Computed values

Crystal  Space group  Theory  Conventional cell volume (Z = 1) [Å³]  Volume per atom [Å³]
AlGaHgSc  #47  SevenNet-l3i5 (machine-learned potential)  75.30  18.82